First-principles data

Crystal & Symmetry & Functional & Volume deformation potential a_V of the smallest direct HSE06 gap [eV] \\
\hline
Cs2Zn3SiP4 & C222 & hybrid DFT (HSE06) & -1.62 \\